crystal  space group  case  functional  remark  result
W2RuPt  P4/mmm  on the lattice of W2RuNi  LDA  doubtful  density of states within about 0.2 eV of the Fermi level 0.426 states/eV per atom
PdNiSn  P-62m  -  r²SCAN  doubtful  density of states within about 0.2 eV of the Fermi level 0.361 states/eV per atom
BaAu$_2$AlGa  No. 25  -  GGA-PBEsol  -  density of states within about 0.2 eV of the Fermi level 0.581 states/eV per atom
Hf$_3$Pt  No. 223  -  GGA-PBEsol  -  density of states within about 0.2 eV of the Fermi level 1.102 states/eV per atom
PtIr3Al4  Im-3m  -  LAK  -  density of states within about 0.2 eV of the Fermi level 0.486 states/eV per atom
Ba2CuZnGa2  P-6m2  -  GGA-PBEsol  -  density of states within about 0.2 eV of the Fermi level 1.015 states/eV per atom; Drude plasma energy (mean over directions) 4.006 eV; Drude plasma energy (in the basal plane) 4.473 eV; resistivity times mean free path, ρλ (mean over directions) 13.71 10⁻¹⁶ Ω m²; resistivity times mean free path, ρλ (in the basal plane) 12.23 10⁻¹⁶ Ω m²
Ti$_3$Co  No. 194  -  HSE12s  doubtful: it relaxed to a cell whose proportions differ from the given one's by over 8%  density of states within about 0.2 eV of the Fermi level 0.936 states/eV per atom
rock-salt AlAs  Fm-3m  -  PBEsol+SOC  -  density of states within about 0.2 eV of the Fermi level 0.394 states/eV per atom; mean Fermi velocity 7.336 10⁵ m/s
AuNi$_7$  No. 225  -  AM05  -  density of states within about 0.2 eV of the Fermi level 1.720 states/eV per atom; spin polarisation near the Fermi level -80.71 %; largest spin moment on one atom 0.666 μB
Ti5Zn3  Cmmm  on the lattice of Ti5Al3  HSE  -  density of states within about 0.2 eV of the Fermi level 0.678 states/eV per atom
Cu4MnSe4  I-42m  at 16 GPa  r²SCAN  -  density of states within about 0.2 eV of the Fermi level 0.364 states/eV per atom; spin polarisation near the Fermi level 46.73 %; largest spin moment on one atom 3.625 μB
Rh$_2$PtCoAl$_4$  No. 166  -  r²SCAN  -  density of states within about 0.2 eV of the Fermi level 0.216 states/eV per atom; spin polarisation near the Fermi level 35.43 %; largest spin moment on one atom 1.335 μB
Zr$_2$MoAu  No. 225  on the lattice of Ti2MoAu  GGA-PBEsol  -  density of states within about 0.2 eV of the Fermi level 0.662 states/eV per atom; mean Fermi velocity 4.692 10⁵ m/s; Drude plasma energy (mean over directions) 5.788 eV; resistivity times mean free path, ρλ (mean over directions) 8.188 10⁻¹⁶ Ω m²
Au$_3$In$_3$Sn$_2$  No. 25  (110) surface, 9.5 Å film  GGA-PBEsol  -  density of states within about 0.2 eV of the Fermi level 0.391 states/eV per atom
NiLa$_3$O  No. 221  -  vdW-DF2  -  density of states within about 0.2 eV of the Fermi level 1.442 states/eV per atom
Sr$_2$Ga$_3$  No. 43  (100) surface, 10.4 Å film  r²SCAN  -  density of states within about 0.2 eV of the Fermi level 0.405 states/eV per atom